Simulation summary

DFT-r2SCAN gives Li7H5O (Cmcm, orthorhombic) an oxygen 2p occupation number per atom of 5.5, a barycentre of the filled part of the O 2p band referenced to the valence band edge E_v of -1.32 eV, a hydrogen 1s occupation number per atom of 1.6 and a barycentre of the filled part of the H 1s band referenced to the valence band edge E_v of -2.02 eV.
DFT-r2SCAN gives CaTa4N6 (Cmcm) a tantalum 5d occupation number per atom of 3.0, a centroid of the occupied Ta 5d PDOS (E_F = 0) of -4.74 eV, a nitrogen 2p occupation number per atom of 4.2 and a centroid of the occupied N 2p PDOS (E_F = 0) of -4.90 eV.
DFT-r2SCAN gives MoMn4Al (F-43m, cubic) a molybdenum 4d occupation number per atom of 5.5, a centroid of the occupied Mo 4d PDOS (E_F = 0) of -2.20 eV, a manganese 3d occupation number per atom of 5.8, a centroid of the occupied Mn 3d PDOS (E_F = 0) of -2.76 eV, an aluminum 3p occupation number per atom of 2.6 and a centroid of the occupied Al 3p PDOS (E_F = 0) of -3.58 eV.
DFT-r2SCAN predicts that γ-caesium tetrafluoroaluminate has a cesium 5p occupation number per atom of 5.9, a barycentre of the filled part of the Cs 5p band referenced to the valence band edge E_v of -4.42 eV, an aluminum 3p occupation number per atom of 0.5, a barycentre of the filled part of the Al 3p band referenced to the valence band edge E_v of -3.83 eV, a fluorine 2p occupation number per atom of 5.7 and a barycentre of the filled part of the F 2p band referenced to the valence band edge E_v of -1.95 eV.
DFT-r2SCAN gives YbCo2Al8 (Pbam, orthorhombic) an aluminum 3p occupation number per atom of 2.2 and a centroid of the occupied Al 3p PDOS (E_F = 0) of -3.96 eV.
DFT-r2SCAN gives NbNi14Si (P4/mmm, tetragonal) a niobium 4d occupation number per atom of 4.4, a centroid of the occupied Nb 4d PDOS (E_F = 0) of -3.58 eV, a nickel 3d occupation number per atom of 8.8, a centroid of the occupied Ni 3d PDOS (E_F = 0) of -2.23 eV, a silicon 3p occupation number per atom of 3.1 and a centroid of the occupied Si 3p PDOS (E_F = 0) of -5.04 eV.
DFT-r2SCAN predicts that TlFeVS3 (P2_1/m, monoclinic) has a thallium 6s occupation number per atom of 1.9, a barycentre of the filled part of the Tl 6s band referenced to the valence band edge E_v of -5.02 eV, a thallium 6p occupation number per atom of 0.9, an iron 3d occupation number per atom of 6.4, a barycentre of the filled part of the Fe 3d band referenced to the valence band edge E_v of -3.67 eV and a vanadium 3d occupation number per atom of 3.7.
DFT-r2SCAN gives AmCm3Zr4O14 (R-3m, rhombohedral) a number of electrons in occupied 5f states per curium atom of 7.1, a mean energy of filled Cm 5f states referenced to the top of the valence band of -2.19 eV, a zirconium 4d occupation number per atom of 1.7, a barycentre of the filled part of the Zr 4d band referenced to the valence band edge E_v of -4.82 eV, an oxygen 2p occupation number per atom of 4.9 and a barycentre of the filled part of the O 2p band referenced to the valence band edge E_v of -3.82 eV.
r2SCAN+rVV10 gives Cs3TeO4Cl (P-43m, cubic) a cesium 5p occupation number per atom of 6.0, a barycentre of the filled part of the Cs 5p band referenced to the valence band edge E_v of -5.98 eV, a tellurium 5s occupation number per atom of 0.7, a barycentre of the filled part of the Te 5s band referenced to the valence band edge E_v of -7.58 eV, a tellurium 5p occupation number per atom of 1.4 and a barycentre of the filled part of the Te 5p band referenced to the valence band edge E_v of -3.34 eV.
r2SCAN+rVV10 predicts that GdZrSb (I4/mmm, tetragonal) has a gadolinium 5d occupation number per atom of 2.3, a centroid of the occupied Gd 5d PDOS (E_F = 0) of -2.15 eV, a gadolinium 4f occupation number per atom of 7.0, a centroid of the occupied Gd 4f PDOS (E_F = 0) of -5.68 eV, a zirconium 4d occupation number per atom of 3.2 and a centroid of the occupied Zr 4d PDOS (E_F = 0) of -1.50 eV.
r2SCAN+rVV10 predicts that C9H11O3N (P1, triclinic) has a nitrogen 2p occupation number per atom of 3.6 and a barycentre of the filled part of the N 2p band referenced to the valence band edge E_v of -5.92 eV.
r2SCAN+rVV10 predicts that Tl3Pb2NpS6 (C2/m, monoclinic) has a neptunium 6d occupation number per atom of 2.5, a neptunium 5f occupation number per atom of 3.9, a barycentre of the filled part of the Np 5f band referenced to the valence band edge E_v of -0.94 eV, a sulfur 3p occupation number per atom of 4.5 and a barycentre of the filled part of the S 3p band referenced to the valence band edge E_v of -2.07 eV.
DFT-r2SCAN gives Sc8AsP3Se4 (R-3m, rhombohedral) a phosphorus 3p occupation number per atom of 4.1, a centroid of the occupied P 3p PDOS (E_F = 0) of -3.60 eV, a selenium 4p occupation number per atom of 4.8 and a centroid of the occupied Se 4p PDOS (E_F = 0) of -4.66 eV.
r2SCAN+rVV10 predicts that NaPbIn2I6 (R3, rhombohedral) has an iodine 5p occupation number per atom of 5.3 and a centroid of the occupied I 5p PDOS (E_F = 0) of -2.78 eV.
DFT-r2SCAN predicts that LaPd5 (P6/mmm) has a lanthanum 5d occupation number per atom of 1.8, a centroid of the occupied La 5d PDOS (E_F = 0) of -2.69 eV, a lanthanum 4f occupation number per atom of 0.2, a centroid of the occupied La 4f PDOS (E_F = 0) of -2.06 eV, a palladium 4d occupation number per atom of 9.3 and a centroid of the occupied Pd 4d PDOS (E_F = 0) of -2.63 eV.
DFT-r2SCAN predicts that Sr3Pd3In8 (Immm) has a palladium 4d occupation number per atom of 9.5, a centroid of the occupied Pd 4d PDOS (E_F = 0) of -2.89 eV, an indium 5s occupation number per atom of 1.2, a centroid of the occupied In 5s PDOS (E_F = 0) of -5.73 eV, an indium 5p occupation number per atom of 2.3 and a centroid of the occupied In 5p PDOS (E_F = 0) of -2.59 eV.
DFT-r2SCAN gives Sc3Ir2Ag (P4/mmm, tetragonal) a scandium 3d occupation number per atom of 1.9, a centroid of the occupied Sc 3d PDOS (E_F = 0) of -2.73 eV, an iridium 5d occupation number per atom of 8.1, a centroid of the occupied Ir 5d PDOS (E_F = 0) of -3.19 eV, a silver 4d occupation number per atom of 9.8 and a centroid of the occupied Ag 4d PDOS (E_F = 0) of -5.33 eV.
r2SCAN+U gives PbAcCu2F8 (I-4, tetragonal) a lead 6s occupation number per atom of 1.9, a centroid of the occupied Pb 6s PDOS (E_F = 0) of -6.51 eV, a lead 6p occupation number per atom of 0.6, a centroid of the occupied Pb 6p PDOS (E_F = 0) of -5.92 eV, a copper 3d occupation number per atom of 9.5 and a centroid of the occupied Cu 3d PDOS (E_F = 0) of -2.84 eV.
DFT-r2SCAN gives NiCuZnAl (F-43m, cubic) an aluminum 3p occupation number per atom of 3.0 and a centroid of the occupied Al 3p PDOS (E_F = 0) of -4.14 eV.
DFT-r2SCAN predicts that La2NiGa8 (P4/mmm, tetragonal) has a lanthanum 5d occupation number per atom of 2.6, a centroid of the occupied La 5d PDOS (E_F = 0) of -2.69 eV, a lanthanum 4f occupation number per atom of 0.2, a centroid of the occupied La 4f PDOS (E_F = 0) of -1.50 eV, a nickel 3d occupation number per atom of 8.8 and a centroid of the occupied Ni 3d PDOS (E_F = 0) of -2.32 eV.
r2SCAN+U predicts that Cu2O(SeO4) (C2/c) has a copper 3d occupation number per atom of 9.2, a barycentre of the filled part of the Cu 3d band referenced to the valence band edge E_v of -3.24 eV, a selenium 4p occupation number per atom of 1.4, a barycentre of the filled part of the Se 4p band referenced to the valence band edge E_v of -6.69 eV, an oxygen 2p occupation number per atom of 5.0 and a barycentre of the filled part of the O 2p band referenced to the valence band edge E_v of -3.38 eV.
DFT-r2SCAN gives RuRh2In4 (I4/mmm, tetragonal) a ruthenium 4d occupation number per atom of 7.6, a centroid of the occupied Ru 4d PDOS (E_F = 0) of -2.06 eV, a rhodium 4d occupation number per atom of 8.5, a centroid of the occupied Rh 4d PDOS (E_F = 0) of -2.41 eV, an indium 5s occupation number per atom of 1.0 and a centroid of the occupied In 5s PDOS (E_F = 0) of -6.54 eV.
r2SCAN+rVV10 predicts that CoMn5Se12 (C2/m) has a cobalt 3d occupation number per atom of 7.7, a centroid of the occupied Co 3d PDOS (E_F = 0) of -1.65 eV, a manganese 3d occupation number per atom of 5.3, a centroid of the occupied Mn 3d PDOS (E_F = 0) of -3.57 eV, a selenium 4p occupation number per atom of 4.5 and a centroid of the occupied Se 4p PDOS (E_F = 0) of -3.21 eV.
DFT-r2SCAN gives ordered Sn0.5Si3.5N5 (Pc, monoclinic) a tin 5s occupation number per atom of 1.8, a barycentre of the filled part of the Sn 5s band referenced to the valence band edge E_v of -4.45 eV, a tin 5p occupation number per atom of 1.1, a barycentre of the filled part of the Sn 5p band referenced to the valence band edge E_v of -2.44 eV, a silicon 3p occupation number per atom of 1.1 and a barycentre of the filled part of the Si 3p band referenced to the valence band edge E_v of -5.40 eV.
DFT-r2SCAN gives Ba3Au4Sn4 (Immm, orthorhombic) a barium 5p occupation number per atom of 6.0, a centroid of the occupied Ba 5p PDOS (E_F = 0) of -13.73 eV, a gold 5d occupation number per atom of 9.7, a centroid of the occupied Au 5d PDOS (E_F = 0) of -4.66 eV, a tin 5s occupation number per atom of 1.7 and a centroid of the occupied Sn 5s PDOS (E_F = 0) of -7.08 eV.
DFT-r2SCAN predicts that La2Pd4AlSi3 (P-4m2) has a lanthanum 5d occupation number per atom of 2.2, a centroid of the occupied La 5d PDOS (E_F = 0) of -2.50 eV, a lanthanum 4f occupation number per atom of 0.2, a centroid of the occupied La 4f PDOS (E_F = 0) of -2.10 eV, a palladium 4d occupation number per atom of 9.2 and a centroid of the occupied Pd 4d PDOS (E_F = 0) of -3.85 eV.
r2SCAN+rVV10 predicts that Tl2PaPuSe4 (P2/m) has a thallium 6s occupation number per atom of 1.9, a centroid of the occupied Tl 6s PDOS (E_F = 0) of -5.85 eV, a thallium 6p occupation number per atom of 0.9, a protactinium 6d occupation number per atom of 2.4, a protactinium 5f occupation number per atom of 1.9 and a centroid of the occupied Pa 5f PDOS (E_F = 0) of -1.02 eV.
DFT-r2SCAN predicts that Ba3Cu3Ga8 (Immm) has a gallium 4p occupation number per atom of 2.5 and a centroid of the occupied Ga 4p PDOS (E_F = 0) of -3.14 eV.
r2SCAN+rVV10 gives SiPF (P3m1, trigonal) a silicon 3p occupation number per atom of 1.9, a barycentre of the filled part of the Si 3p band referenced to the valence band edge E_v of -4.83 eV, a phosphorus 3p occupation number per atom of 3.7, a barycentre of the filled part of the P 3p band referenced to the valence band edge E_v of -2.20 eV, a fluorine 2p occupation number per atom of 5.6 and a barycentre of the filled part of the F 2p band referenced to the valence band edge E_v of -5.50 eV.
DFT-r2SCAN gives Y4CoIn3 (P4/mmm, tetragonal) an yttrium 4d occupation number per atom of 2.1, a centroid of the occupied Y 4d PDOS (E_F = 0) of -1.86 eV, a cobalt 3d occupation number per atom of 7.7, a centroid of the occupied Co 3d PDOS (E_F = 0) of -2.12 eV, an indium 5s occupation number per atom of 1.2 and a centroid of the occupied In 5s PDOS (E_F = 0) of -5.79 eV.
DFT-r2SCAN gives Cs2ZrTe3O12 (R-3m, rhombohedral) a cesium 5p occupation number per atom of 6.0, a barycentre of the filled part of the Cs 5p band referenced to the valence band edge E_v of -5.71 eV, a zirconium 4d occupation number per atom of 1.8, a barycentre of the filled part of the Zr 4d band referenced to the valence band edge E_v of -3.03 eV, a tellurium 5s occupation number per atom of 0.7 and a barycentre of the filled part of the Te 5s band referenced to the valence band edge E_v of -9.65 eV.
DFT-r2SCAN predicts that BaIn6Ga2 (P4/mmm) has a barium 5p occupation number per atom of 5.9, a centroid of the occupied Ba 5p PDOS (E_F = 0) of -13.90 eV, an indium 5s occupation number per atom of 1.2, a centroid of the occupied In 5s PDOS (E_F = 0) of -4.71 eV, an indium 5p occupation number per atom of 1.8 and a centroid of the occupied In 5p PDOS (E_F = 0) of -3.47 eV.